First-principles data

With r2SCAN, we obtain for SrLa in I-4m2 a theoretical density of 4.06 g cm⁻³, a cohesive energy per atom of 2.71 eV/atom and an electronic density of states at the Fermi level N(EF) of 1.00 per eV per atom.

With r²SCAN+rVV10, we obtain for amorphous Ta44W33Nb23 oxide (remark: a learned potential made the glass) a density (d) of 5.674 g cm⁻³, an elastic modulus of 61.180 GPa, a mean coordination of the cations of 5.451, a mean bond length ⟨d⟩ of 1.922 Å and a formation energy per atom (E_form) of -2.670 eV/atom.

Calculations on Co3Ag3Sb4 in P1 with r²SCAN+rVV10 yield a theoretical density of 9.15 g cm⁻³, a ΔE vs. competing phases of 95 meV per atom, a cohesive energy per atom of 3.55 eV/atom and an electronic density of states at the Fermi level N(EF) of 0.39 per eV per atom.

Calculations on amorphous 52HfO2·19SrO·18SiO2·11ZrO2 with r²SCAN+rVV10 (remark: a learned potential made the glass) yield a mass per unit volume of 6.65 g cm⁻³.

Calculations on Cs2BaCdAs2 in C2 with HSE06 yield a theoretical density of 4.634 g cm⁻³, a mean nearest-neighbour distance of 3.149 Å, a lattice constant a of 15.02 Å, a cell parameter along the b axis of 15.01 Å, a cell parameter along the c axis of 11.16 Å and a β (conventional cell) of 130.7 deg.

With r2SCAN, we obtain for Ti4CN in Pmma ((2,2) superlattice) a theoretical density of 4.630 g cm⁻³, a mean nearest-neighbour distance of 2.077 Å, a lattice constant a of 4.184 Å, a cell parameter along the b axis of 4.185 Å, a cell parameter along the c axis of 8.911 Å and an average nearest-neighbor distance around N (CN = 6) of 2.086 Å.

Calculations on amorphous 41.8Al2O3·58.2HfO2 with r²SCAN+rVV10 (remark: a learned potential made the glass) yield a mass per unit volume of 6.31 g cm⁻³.

With r2SCAN, we obtain for YMn2Fe3 in P6mm a theoretical density of 6.47 g cm⁻³, a ΔE vs. competing phases of 128 meV per atom, a cohesive energy per atom of 4.02 eV/atom and an electronic density of states at the Fermi level N(EF) of 0.89 per eV per atom.

Calculations on alpha-UO3 in P-3m1 with r²SCAN+rVV10 yield a theoretical density of 9.37 g cm⁻³, a ΔE vs. competing phases of 39 meV per atom and a cohesive energy per atom of 6.84 eV/atom. In the lab, UO3 (P-3m1) shows a density of 8.34 g/cm³ (α, hexagonal, X-ray).

With r²SCAN+rVV10, we obtain for amorphous 61.3Nb2O5·38.7HfO2 (remark: a learned potential made the glass) a density (d) of 5.227 g cm⁻³, an elastic modulus of 82.556 GPa, a mean coordination of the cations of 5.839, a mean bond length ⟨d⟩ of 2.004 Å and a formation energy per atom (E_form) of -3.028 eV/atom.

Calculations on LaGaTe2 in P21/m with r²SCAN+rVV10 yield a theoretical density of 6.56 g cm⁻³, a ΔE vs. competing phases of 23 meV per atom and a cohesive energy per atom of 4.33 eV/atom.

Calculations on CaCoBN in P4/nmm with r2SCAN yield a theoretical density of 4.37 g cm⁻³.

Calculations on Ba2YBiO6 in R-3 with r2SCAN yield a theoretical density of 7.00 g cm⁻³.

With r2SCAN, we obtain for TaW7 in R-3m a theoretical density of 18.94 g cm⁻³, a ΔE vs. competing phases of 1 meV per atom, a cohesive energy per atom of 8.03 eV/atom and an electronic density of states at the Fermi level N(EF) of 0.31 per eV per atom.

Calculations on MgAl2Te2S2 in R-3m with r²SCAN+rVV10 yield a theoretical density of 3.62 g cm⁻³, a ΔE vs. competing phases of 11 meV per atom and a cohesive energy per atom of 3.96 eV/atom.

With r2SCAN, we obtain for Cu3NbO4 in C2/c a theoretical density of 5.54 g cm⁻³, a ΔE vs. competing phases of 43 meV per atom and a cohesive energy per atom of 5.19 eV/atom.

Calculations on Na3AgO2 in Ibam with r2SCAN yield a theoretical density of 4.00 g cm⁻³, a ΔE vs. competing phases of -32 meV per atom and a cohesive energy per atom of 3.13 eV/atom.

Calculations on HfZr2N4 in Imma with r2SCAN yield a theoretical density of 7.34 g cm⁻³, a ΔE vs. competing phases of 34 meV per atom and a cohesive energy per atom of 7.07 eV/atom.

With r2SCAN, we obtain for Co5Si in P-3m1 a theoretical density of 8.236 g cm⁻³, a mean nearest-neighbour distance of 2.399 Å, a lattice constant a of 3.938 Å, a cell parameter along the c axis of 4.845 Å and an average nearest-neighbor distance at the 8-coordinate Co site of 2.418 Å.

Calculations on amorphous Zr59Co41 with r2SCAN (remark: a learned potential made the glass) yield a density (d) of 7.345 g cm⁻³, a CN_avg of 12.267, a mean bond length ⟨d⟩ of 2.939 Å and a formation energy per atom (E_form) of -0.089 eV/atom.

Calculations on Ba4CaCo2N4 in P21/c with r2SCAN yield a theoretical density of 4.93 g cm⁻³, a ΔE vs. competing phases of 28 meV per atom and a cohesive energy per atom of 4.15 eV/atom.

Calculations on Ge2Te3 in P-31m with rev-vdW-DF2 yield a theoretical density of 5.94 g cm⁻³, a ΔE vs. competing phases of 52 meV per atom and an electronic density of states at the Fermi level N(EF) of 0.44 per eV per atom.

With r2SCAN, we obtain for LaPd2Al2 in P4/nmm (remark: elastically unstable) a theoretical density of 6.83 g cm⁻³.

With r²SCAN+rVV10, we obtain for amorphous 74.2HfO2·15.1La2O3·10.7Al2O3 (remark: a learned potential made the glass) a density (d) of 7.690 g cm⁻³, an elastic modulus of 122.997 GPa, a mean coordination of the cations of 6.168, a mean bond length ⟨d⟩ of 2.177 Å and a formation energy per atom (E_form) of -3.664 eV/atom.